Computed values

| Compound | Space group | Functional | Remark | Result |
|---|---|---|---|---|
| MoF5 | C2/m, monoclinic | PBE+U | it relaxed far from the starting structure | cell volume V (48 atoms) 949.4 Å³; volume per atom 19.78 Å³ |
| AlIn4Sb3P2 | Cm, monoclinic | optB86b-vdW | - | cell volume V (20 atoms) 603.3 Å³; volume per atom 30.17 Å³ |
| NiAuMg2 | P4/mmm | GGA-PBE | - | cell volume V 64.81 Å³; number of formula units Z 1 |
| MgYPt2Si2 | P-3m1 | r²SCAN | - | cell volume V 104.8 Å³; number of atoms in the cell 6; volume per atom 17.46 Å³ |